| Formula | Symmetry | Functional | Result |
|---|---|---|---|
| monoclinic Sr3NiScO6 | C2/c | r2SCAN+U | Sr-projected mean phonon frequency 149 cm^-1; Ni-projected mean phonon frequency 295 cm^-1; Sc-projected mean phonon frequency 298 cm^-1; O-projected mean phonon frequency 381 cm^-1 |
| monoclinic MnGe13Si17P | Pm | r²SCAN | hole effective mass along the b axis 0.22 mₑ; hole effective mass at 11° from the a axis 0.39 mₑ; m* of holes at 11° from the normal to (001) 1.7 mₑ |
| V6Cr5Ir | Immm | r²SCAN | volume scaling exponent of the magnetic moment 4.54 |
| Mg4Co7Sb6 | Im-3m | r²SCAN | bare intraband plasma frequency ħω_p 1.65 eV; lowest-energy plasmon 17.37 eV; α_s (opaque sample) 47 %; visible light transmittance of a 10 nm film 24 %; average interband contribution to Im(ε) in the 800–2500 nm range 30 |
| rhombohedral Cs3Rb2AuBiSb | R3m | BEEF-vdW | atomic volume 48 Å^3/atom |
| InGa3Sb4 | I-42m | r2SCAN+rVV10 | ρ_calc 5.63 g/cm³; ΔE vs. competing phases 8 meV/atom; cohesive energy 3.06 eV per atom |
| monoclinic Ag2Al2Te3Se | C2 | r2SCAN+rVV10 | gravimetric heat capacity at constant volume (298 K) 0.256 kJ/(kg K) |
| TlNdMo2O8 | P4/nnc | r²SCAN | pressure coefficient dω/dp of the highest optical phonon 3.4 cm-1/GPa; Grüneisen constant of the highest-frequency vibration 0.19; min. Grüneisen γ (modes ≥ 50 cm-1) -0.3; bulk modulus 52 GPa |